Calculated properties

With DFT (r2SCAN), we obtain for MnNi3Pt4 in Pmma a net magnetization of 0.85 T and a degree of spin polarisation at the Fermi energy of -46 %.